Calculated properties

* CaLa2Pd4Al3 (P-4m2): r2SCAN meta-GGA wavelength of the dip in reflectivity 410 nm, R_min at the reflectivity dip 35 %
* GdHI2 (P63/mmc): r2SCAN+rVV10 magnetic moment 0.0 μB per atom
* ordered BaIn2.5Al1.5 (P-4m2), ε_biax = +1.5% in the (001) plane: MACE-MPA-0 (machine-learned potential) E_strain 1.917 meV per atom, mean in-plane stress σ∥ (positive = tensile) 0.701 GPa
* CaYPt4Zn2 (P-6m2): N12 ΔEf -0.7 eV/atom